Simulation summary

[PET-OMat-S (machine-learned potential)] Al1 Ga3 Hf4 (space group Pmm2): volume of the conventional unit cell = 151.3 Å³, number of formula units Z = 1